{"compound": "Ca2CO4", "space_group": "Pnma", "method": "r2SCAN+D3(BJ)", "volume [Å³/atom]": 12.0}
{"compound": "Ca5SiO4(AsO4)2", "space_group": "P212121", "method": "r2SCAN", "volume [Å³/atom]": 13.8}
{"compound": "ZrNiIrGa", "space_group": "I-4m2", "method": "r2SCAN", "volume [Å³/atom]": 15.0}
{"compound": "BaSrAu2P2", "space_group": "P-3m1", "method": "HSE06", "volume [Å³/atom]": 24.3}
{"compound": "Na3NiRh3O8", "space_group": "R-3m", "method": "r2SCAN+U", "volume [Å³/atom]": 11.2}
{"compound": "Ti2MoAl", "space_group": "P4/mmm", "method": "PBEsol", "volume [Å³/atom]": 15.7}
{"compound": "La3MgO", "space_group": "Imm2", "method": "r2SCAN+rVV10", "volume [Å³/atom]": 28.7}
{"compound": "YNiCuZn", "space_group": "R3m", "method": "r2SCAN", "volume [Å³/atom]": 16.9}